Computed values

Ag2VO2(AsO4) (space group P-1, #2), As_i defect / r2SCAN with HSE06 band edges (remark: further charges may be stable) / relaxation energy (hole capture at charge +2) 0.87 eV / emission width at 300 K (hole capture at charge +2) 0.54 eV
Na6NiO4 (space group Cc, #9) / r2SCAN+U / site moments (Ni) 1.60 μB
RbLi2CeBr6 (space group R-3, #148) / r2SCAN+U / other spins edge below the valence band top 1.46 eV / other spins edge above the conduction band bottom 0.85 eV
Pd4S (tetrapalladium sulfide) (space group P-42_1c, #114), under uniaxial strain of +1.2% in the [100] direction / r²SCAN / lowest optical phonon at the zone centre (negative if imaginary) 56.14 cm⁻¹